Al2GaBN4 in I-4, #82 | PET-OMat-S (machine-learned potential) | G_VRH 146.0 GPa | E_Hill 357.4 GPa | elastic tensor component C11 350.2 GPa | elastic tensor component C12 149.4 GPa | elastic tensor component C13 153.2 GPa | elastic tensor component C33 331.8 GPa
BaLa2Pt in R-3m | PET-MAD-S 1.6 (machine-learned potential) | G_VRH 7.78 GPa | E_Hill 20.70 GPa | elastic tensor component C11 42.52 GPa | elastic tensor component C12 17.95 GPa | elastic tensor component C13 11.36 GPa | elastic tensor component C33 25.54 GPa
GaInMg4As2N8 in Pm, #6 | PBEsol | G_VRH 71.82 GPa | E_Hill 184.5 GPa | Poisson's ratio from the Hill-averaged bulk and shear moduli 0.284 | aggregate compressional wave velocity V_P 7.211 km/s | polycrystalline transverse sound velocity 3.957 km/s
BaCuZn2 in R3m | PET-OMAD-S (machine-learned potential) | G_VRH 16.48 GPa | E_Hill 44.13 GPa | elastic tensor component C11 100.5 GPa | elastic tensor component C12 42.84 GPa | elastic tensor component C13 18.45 GPa | elastic tensor component C33 67.18 GPa